Computed values

- B2 thorium monoselenide: r²SCAN (remark: metallic, and in good metals electrons carry most of the heat) bulk over shear modulus 1.86, longitudinal sound speed 4.05 km/s, transverse sound speed 2.27 km/s, mean sound speed 2.52 km/s, Debye temperature 258 K, minimum lattice thermal conductivity 0.56 W/(m K)